* LaInCaTe3 [Cmcm]: HSE06 unit cell volume (Z = 4) 968.5 Å³
* SrCaN4 [C2, #5]: r2SCAN unit cell volume 168.4 Å³, number of formula units Z 2
* VRu3C [Pm-3m, #221]: r2SCAN unit cell volume 63.20 Å³, number of formula units Z 1
* chalcopyrite copper gallium diselenide [I-42d, #122]: r2SCAN unit cell volume 349.0 Å³, number of atoms in the cell 16
* Cu2MgCl4 [Fmm2, #42]: PET-OMat-S+D3(BJ) (machine-learned potential) unit cell volume (28 atoms) 594.1 Å³
* Co2NiCuAl4 [Pmm2, #25]: MACE-MPA-0 (machine-learned potential) unit cell volume (8 atoms) 96.17 Å³
* beta-silver telluride [P2_1/c, #14]: HSE06+D3 unit cell volume 258.5 Å³, number of atoms in the cell 12
* Mn2RhSe4 [Imma, #74]: r²SCAN+rVV10 unit cell volume 589.7 Å³, number of atoms in the cell 28
* Cu3Al [Immm]: r2SCAN unit cell volume (8 atoms) 96.63 Å³
* Ni2Si [Pnma]: PBE unit cell volume (12 atoms) 132.5 Å³, volume per atom 11.04 Å³
* Li4Fe3CoO8 [R-3m, #166]: PBEsol unit cell volume (hexagonal axes, 48 atoms) 414.7 Å³
* NiNbF8 [P21]: r²SCAN+U+rVV10 unit cell volume 253.2 Å³, number of atoms in the cell 20